r2SCAN gives NbVB4 (P6/mmm) an interband ε2 (3 eV) of 9.1 and an interband ε2 (5 eV) of 9.1.

r2SCAN gives YHg (Pm3̄m) a net magnetic moment of 0.00 μB/atom.

r2SCAN predicts that SbOF₃ (Imma) has a r2SCAN gap without the coupling of 2.79 eV.

r2SCAN predicts that La₄Al₆O₁₅ (C2/c) has a theoretical least direct gap of 5.11 eV.